Calculated properties

[vdW-DF3-opt1] Ga3AgP2Se2 (space group P-4m2): unit cell volume (Z = 1) = 178.8 Å³
[MACE-MPA-0 (machine-learned potential)] MoP2 (space group C2/m): unit cell volume (12 atoms) = 177.7 Å³
[r²SCAN+rVV10] InAlAs2 (space group R3m): unit cell volume (hexagonal axes, 12 atoms) = 303.6 Å³, volume per atom = 25.30 Å³
[AM05] TiFeAl2 (space group F-43m): unit cell volume = 211.1 Å³, number of formula units Z = 4
[r²SCAN] MgCrN2 (space group R-3m): unit cell volume (hexagonal axes) = 110.4 Å³, number of formula units Z = 3, volume per atom = 9.200 Å³
[PBEsol] NiCo2Ba6Ge3 (space group Cm): unit cell volume = 808.6 Å³, number of atoms in the cell = 24, volume per atom = 33.69 Å³
[PBEsol] PtIrLaCa (space group Amm2): unit cell volume = 181.7 Å³, number of atoms in the cell = 8, volume per atom = 22.71 Å³
[r²SCAN+U] Ca7LaCr7SiO32 (space group I222): unit cell volume (Z = 2) = 1322 Å³, volume per atom = 13.77 Å³
[PET-OMat-S (machine-learned potential)] Ga2PAs (space group P-4m2): unit cell volume = 178.4 Å³, number of formula units Z = 2
[r²SCAN] Rh9Ba2B6 (space group P6/mmm): unit cell volume (17 atoms) = 242.4 Å³, volume per atom = 14.26 Å³
[PW91] Pb3Si2C (space group I-4m2): unit cell volume = 320.5 Å³, number of atoms in the cell = 12, volume per atom = 26.71 Å³
[SevenNet-l3i5 (machine-learned potential)] Pd2ZrCeSb2 (space group C2/m): unit cell volume (12 atoms) = 266.6 Å³, volume per atom = 22.21 Å³